LiBeN (P21/c), electrons by HSE06+SOC -> Seebeck coefficient S at T = 300 K and doping concentration 1e+18 cm⁻³ -426 μV/K, Seebeck coefficient S at T = 300 K and doping concentration 1e+19 cm⁻³ -233 μV/K, Seebeck coefficient S at T = 300 K and doping concentration 1e+20 cm⁻³ -79 μV/K
Im-3m W(110)/I-42d CuAlS2(101) contact by r2SCAN+rVV10 with HSE06 band edges (remark: this method failed a lab check: a barrier's change between two metals on one substrate) -> Φ_Bn 1.51 eV, Φ_Bp 1.62 eV
C0.067Sn0.933 (Fd-3m, #227), chemically disordered alloy by r2SCAN -> heat of mixing 215.4 meV/atom, interaction parameter Ω 3.462 eV per shared site, crystallographic density D_x 5.73 g/cm3, volume in excess of the Vegard's law prediction 0.3 %
BaCa2SrNb2O9 (P-3m1) by EV93 -> ⟨ε_∞⟩ 3.819, long-wavelength refractive index n_∞ averaged over polarisation directions 1.954, optical anisotropy Δn (n_e − n_o) -0.193
ScCuSi (P-62m, #189), p-type carriers by r2SCAN+SOC (remark: The undoped crystal's own electrons and holes change the coefficient by 10 μV/K or more up to 10²¹ per cm³ at 300 K, up to 10²¹ at 600 K and up to 10²¹ at 900 K, and the second set's often at heavier doping and lower temperature too. Those values, of which some even have their sign reversed, hang on the overlap, and on giving electrons and holes the same relaxation time. r2SCAN can close a real gap. HSE06 gives these bands no gap) -> Seebeck coefficient S at T = 300 K and doping concentration 1e+18 cm⁻³ -8 μV/K, Seebeck coefficient S at T = 300 K and doping concentration 1e+19 cm⁻³ -8 μV/K, Seebeck coefficient S at T = 300 K and doping concentration 1e+20 cm⁻³ -9 μV/K, Seebeck coefficient S at T = 300 K and doping concentration 1e+21 cm⁻³ -9 μV/K
Ni8Ge2As (C2/m, #12) by r2SCAN -> zz component of the Ge electric-field-gradient tensor in its principal axis system 4.36 ×10²¹ V/m², quadrupole asymmetry parameter for germanium 0.11, size of the Ge NMR quadrupolar coupling C_Q 20.6 MHz, Ge NQR frequency ν_NQR (highest line) 3.44 MHz, zz component of the As electric-field-gradient tensor in its principal axis system -5.96 ×10²¹ V/m², quadrupole asymmetry parameter for arsenic 0.24
monolayer PtS2 on Ta2Se by r2SCAN+rVV10 with HSE06 band edges (remark: this method failed a lab check: a barrier's change between two contacts, against spectra) -> Φ_Bn 0.449 eV, Φ_Bp 2.202 eV
Sr3Al3N5 (P-1, #2), p-type carriers by r2SCAN+SOC -> Seebeck coefficient S at T = 900 K and doping concentration 1e+18 cm⁻³ 773 μV/K, Seebeck coefficient S at T = 900 K and doping concentration 1e+19 cm⁻³ 575 μV/K, Seebeck coefficient S at T = 900 K and doping concentration 1e+20 cm⁻³ 377 μV/K, Seebeck coefficient S at T = 900 K and doping concentration 1e+21 cm⁻³ 179 μV/K